DFT results

compound & symmetry & case & theory & outward displacement of the outermost O atoms relative to the slab centre [Å] \\
\hline
La2O2(SO4) & C2/c & (310) surface, ending in O over 4 O & DFT-r2SCAN & -0.12 \\